sulvanite Cu3NbTe4 (P-43m), temperature: 600, carriers: electrons, doping: 19 | AMSET, without screening, in r2SCAN with spin-orbit coupling | Seebeck coefficient with 10¹⁹ electrons per cm³ at 600 K by AMSET: -504 μV/K